{"formula": "melt-quenched amorphous Al₂HfO₅", "case": "bismuth at the aluminum position, mean over sites", "xc": "hybrid DFT (HSE06)", "remark": "this method missed its lab check; a learned potential made the glass", "vertical level above valence band (charge 0 to +1) [eV]": 0.35, "vertical level below conduction band (charge 0 to +1) [eV]": 5.38, "vertical level above valence band (charge -1 to 0) [eV]": 2.84, "vertical level below conduction band (charge -1 to 0) [eV]": 2.89}